| Formula | Space group | Method | Result |
|---|---|---|---|
| monoclinic Cu2Si7O15 | P21 | r²SCAN | cell volume V (Z = 2) 603.4 Å³ |
| tetragonal Y2MgNi2 | P4/mbm | r²SCAN | unit-cell volume (Z = 2) 202.0 Å³; volume per atom 20.20 Å³ |
| rhombohedral MgGaAlO4 | R3m | r²SCAN+rVV10 | unit cell volume (hexagonal axes) 210.8 Å³; number of atoms in the cell 21; volume per atom 10.04 Å³ |
| orthorhombic ZrGa2 | Imma | r²SCAN | unit cell volume 209.0 Å³; number of formula units Z 4; volume per atom 17.42 Å³ |
| Sr5SnS6 | C2/m | GGA-PBEsol | conventional cell volume 632.3 Å³; number of formula units Z 2 |
| rock salt ScN | - | SCAN | unit-cell volume 90.77 Å³; number of formula units Z 4; volume per atom 11.35 Å³ |
| HfMo2C2 | R-3m | MACE-MPA-0 (machine-learned potential) | unit cell volume (hexagonal axes, Z = 3) 185.9 Å³; volume per atom 12.40 Å³ |
| B1 YN | - | GGA-PBEsol | cell volume 114.4 Å³; number of formula units Z 4; volume per atom 14.30 Å³ |
| orthorhombic PbSnTeSe | Pmm2 | HSE06 | unit-cell volume (Z = 2) 252.2 Å³; volume per atom 31.53 Å³ |
| triclinic BiZn2VO6 | P-1 | r²SCAN | conventional cell volume 260.2 Å³; number of formula units Z 2 |
| LiPtInPb | F-43m | GGA-PBE | volume of the unit cell (Z = 4) 324.4 Å³ |
| zinc blende BeTe | - | r²SCAN | unit-cell volume 181.1 Å³; number of atoms in the cell 8 |